Calculated properties

PET-OMAD-S (machine-learned potential) predicts that TaWSi4 in Cmmm has a volume of the unit cell (12 atoms) of 166.4 Å³.

vdW-DF-C09 predicts that F6 In1 Sc1 Sn1 in #143 has a unit cell volume of 141.7 Å³ and a number of formula units Z of 1.

r2SCAN gives Al1 Pt1 V6 in #200 a conventional cell volume of 109.3 Å³ and a number of formula units Z of 1.

LAK predicts that CdZrO3 in Pm-3m has a unit cell volume of 70.70 Å³, a number of formula units Z of 1 and a volume per atom of 14.14 Å³.

MACE-MPA-0 (machine-learned potential) predicts that MgH12TeO9 in R3 has a cell volume V (hexagonal axes, Z = 3) of 637.0 Å³.

MACE-MPA-0 (machine-learned potential) predicts that Al2 Ga1 In1 O6 in #146 has a unit cell volume (hexagonal axes) of 301.5 Å³, a number of formula units Z of 3 and a volume per atom of 10.05 Å³.

r2SCAN+U predicts that Bi6 O16 P2 V1 in #5 has a unit cell volume of 678.5 Å³, a number of formula units Z of 2 and a volume per atom of 13.57 Å³.

r2SCAN gives Be2 Mg1 O3 in #169 a unit-cell volume of 305.3 Å³ and a number of formula units Z of 6.